* PbCa₂Rb₃F₉ (P3̄m1): r²SCAN unit cell volume 285.2 Å³, number of formula units Z 1
* ε-FeSi-type nickel monosilicide: PBE unit cell volume 92.31 Å³, number of atoms in the cell 8
* ReGeAs (C2/m): r²SCAN unit cell volume 194.0 Å³, number of atoms in the cell 12
* LiNO3 (R-3c): PBEsol unit cell volume (hexagonal axes, 30 atoms) 285.0 Å³